Computed values

At the r2SCAN+rVV10 level, PdCr2Te4 (palladium chromium telluride) (Fd-3m, no. 227) (remark: metallic, and in good metals electrons carry most of the heat) shows a bulk over shear modulus of 5.25, a longitudinal sound speed of 3.56 km/s, a transverse sound speed of 1.39 km/s, a mean sound speed of 1.57 km/s, a Debye temperature of 159 K and a minimum lattice thermal conductivity of 0.41 W/(m K).
According to r2SCAN, Ca3Ni7Al2 (R-3m) (remark: metallic, and in good metals electrons carry most of the heat) has a bulk over shear modulus of 2.04, a longitudinal sound speed of 5.60 km/s, a transverse sound speed of 3.05 km/s, a mean sound speed of 3.40 km/s, a Debye temperature of 411 K and a minimum lattice thermal conductivity of 1.1 W/(m K).
At the r2SCAN level, intermetallic MgVSn4 (I4/mcm, no. 140) (remark: metallic, and in good metals electrons carry most of the heat) shows a bulk over shear modulus of 1.85, a longitudinal sound speed of 4.04 km/s, a transverse sound speed of 2.26 km/s, a mean sound speed of 2.52 km/s, a Debye temperature of 264 K and a minimum lattice thermal conductivity of 0.59 W/(m K).
At the r2SCAN level, intermetallic Zr3ZnAl (Cmcm, no. 63) (remark: metallic, and in good metals electrons carry most of the heat) shows a bulk over shear modulus of 2.97, a longitudinal sound speed of 5.07 km/s, a transverse sound speed of 2.44 km/s, a mean sound speed of 2.74 km/s, a Debye temperature of 301 K and a minimum lattice thermal conductivity of 0.75 W/(m K).
According to r2SCAN, intermetallic Sr2Ca3Ag2 (C2/m, no. 12) (remark: metallic, and in good metals electrons carry most of the heat) has a bulk over shear modulus of 2.56, a longitudinal sound speed of 3.19 km/s, a transverse sound speed of 1.62 km/s, a mean sound speed of 1.81 km/s, a Debye temperature of 163 K and a minimum lattice thermal conductivity of 0.33 W/(m K).
At the r2SCAN level, Ni3IrSb8 (nickel iridium antimonide) (P2/m, no. 10) (remark: metallic, and in good metals electrons carry most of the heat) shows a bulk over shear modulus of 2.01, a longitudinal sound speed of 4.45 km/s, a transverse sound speed of 2.43 km/s, a mean sound speed of 2.71 km/s, a Debye temperature of 290 K and a minimum lattice thermal conductivity of 0.67 W/(m K).
According to r2SCAN, Ca2HgO2Br2 (C2/m, no. 12) has a bulk over shear modulus of 4.81, a longitudinal sound speed of 3.38 km/s, a transverse sound speed of 1.36 km/s, a mean sound speed of 1.54 km/s, a Debye temperature of 166 K and a minimum lattice thermal conductivity of 0.44 W/(m K).